Task: estimate the r2SCAN result for ordered Mg0.25Zn0.75S [#121].
Answer: Mg rms displacement ⟨u²⟩^(1/2) per Cartesian component at 0 K 5.8 pm, Mg rms displacement ⟨u²⟩^(1/2) per Cartesian component at 300 K 10.3 pm, S rms displacement ⟨u²⟩^(1/2) per Cartesian component at 0 K 5.0 pm, S rms displacement ⟨u²⟩^(1/2) per Cartesian component at 300 K 9.1 pm, Zn rms displacement ⟨u²⟩^(1/2) per Cartesian component at 0 K 4.7 pm and Zn rms displacement ⟨u²⟩^(1/2) per Cartesian component at 300 K 10.2 pm

Q: What does r²SCAN+U shifted to the HSE06 gap give for BaSr2Fe2O6 [I4/mmm]?
A: The direct absorption onset at α = 1 μm⁻¹ is 3.72 eV, the calculated absorption onset energy minus bandgap is 0.84 eV, the direct absorption onset at α = 10 μm⁻¹ is 4.00 eV, the 589 nm absorption coefficient due to k-conserving transitions is 0.00 per μm and the theoretical maximum power conversion efficiency of a 0.5 μm thick solar cell from direct absorption is 0.7 %.